DFT results

BaLaSe2 (P63/mmc) was studied in r2SCAN+rVV10, where its cell volume V equals 251.4 Å³ and its number of formula units Z equals 2. Within r2SCAN, Fe2Pt2Ni5 (C2/m) is found to have a unit cell volume (18 atoms) of 218.7 Å³ and a volume per atom of 12.15 Å³. ThTc₂Si₂ (I4/mmm) was studied in r2SCAN, where its unit cell volume (10 atoms) equals 177.9 Å³ and its volume per atom equals 17.79 Å³. SnSi₃ (Pmma) was studied in r2SCAN, where its unit-cell volume equals 186.4 Å³, its number of atoms in the cell equals 8 and its volume per atom equals 23.29 Å³. Within r2SCAN+U, Cd₂FeSbO₆ (R3) is found to have a unit cell volume (hexagonal axes, 30 atoms) of 371.4 Å³. Ag₂InO₄ (I4₁/a) was studied in r2SCAN, where its unit cell volume equals 335.6 Å³ and its number of formula units Z equals 4. Within r2SCAN, Ti₄TaRu (C2/m) is found to have a cell volume V of 195.6 Å³ and a number of atoms in the cell of 12. CaMn₃Sn₄O₁₂ (Im3̄) was studied in PBE+U, where its volume of the unit cell equals 495.2 Å³, its number of atoms in the cell equals 40 and its volume per atom equals 12.38 Å³. Y2Mn3CoGe4 (P-4m2) was studied in PET-OMat-S (machine-learned potential), where its volume of the conventional unit cell (Z = 1) equals 167.0 Å³. OsGe (P213) was studied in PBEsol, where its cell volume V equals 116.4 Å³ and its number of formula units Z equals 4. Within PBEsol, Cr4Ru (I4/m) is found to have a volume of the unit cell (Z = 2) of 116.3 Å³. BaPdZnSb₂ (P4/nmm) was studied in r2SCAN+rVV10, where its cell volume (Z = 2) equals 248.6 Å³. Within PBEsol, ZrIrCuGa (F4̄3m) is found to have a cell volume of 244.7 Å³ and a number of atoms in the cell of 16. Within r2SCAN-L, NbRuNiAl (I4̄m2) is found to have a cell volume of 113.0 Å³ and a number of formula units Z of 2. BaAl3Si (P4/mmm) was studied in r2SCAN, where its unit cell volume (10 atoms) equals 231.2 Å³. KLi₃GeS₄ (P1̄) was studied in r2SCAN, where its unit cell volume equals 769.7 Å³ and its number of atoms in the cell equals 36. LuScB₂O₆ (R3̄) was studied in r2SCAN, where its unit cell volume (hexagonal axes) equals 318.7 Å³, its number of formula units Z equals 3 and its volume per atom equals 10.62 Å³. Cd₃Zn₂Se₃S₂ (Cm) was studied in PBEsol, where its volume of the unit cell equals 486.2 Å³, its number of formula units Z equals 2 and its volume per atom equals 24.31 Å³. KNaLi2S2 (P4mm) was studied in AM05, where its volume of the conventional unit cell equals 120.1 Å³ and its number of formula units Z equals 1. Within r2SCAN, SrMn2Ge (Cmcm) is found to have a unit cell volume (16 atoms) of 368.0 Å³. Within PBE, beta-tungsten disilicide is found to have a unit cell volume of 122.6 Å³ and a number of formula units Z of 3. Lu₃Ta₂N₆ (I4/mmm) was studied in r2SCAN, where its volume of the conventional unit cell (Z = 2) equals 291.5 Å³ and its volume per atom equals 13.25 Å³. CdHg₄S₂Se₃ (I4̄m2) was studied in r2SCAN, where its volume of the conventional unit cell (20 atoms) equals 561.6 Å³. Within PET-OMat-S (machine-learned potential), HfZrAl₂N₄ (P2/m) is found to have a volume of the unit cell of 84.36 Å³ and a number of atoms in the cell of 8. Ca₂FeTaO₆ (P2₁/m) was studied in r2SCAN+U, where its cell volume (Z = 2) equals 234.8 Å³ and its volume per atom equals 11.74 Å³. Within r2SCAN, TiNb₂Co₆Ga₃ (Immm) is found to have a conventional cell volume (24 atoms) of 305.5 Å³. TaSiC₂ (P4̄m2) was studied in MACE-MPA-0 (machine-learned potential), where its volume of the conventional unit cell equals 48.44 Å³, its number of formula units Z equals 1 and its volume per atom equals 12.11 Å³. Within PBEsol, Ti₃W₃Si₄ (Amm2) is found to have a unit cell volume of 286.5 Å³ and a number of atoms in the cell of 20. HfTa₄NbC₆ (P3m1) was studied in optB88-vdW, where its volume of the conventional unit cell equals 137.8 Å³ and its number of formula units Z equals 1. Within AM05, LuScV₂O₈ (I4̄m2) is found to have a cell volume of 295.0 Å³ and a number of formula units Z of 2. Nb₄V₂Mo₃ (P3̄m1) was studied in r2SCAN, where its unit cell volume (Z = 1) equals 144.9 Å³ and its volume per atom equals 16.10 Å³. Within r2SCANh, KCaSiO3(OH) (P21) is found to have a volume of the unit cell (16 atoms) of 201.8 Å³.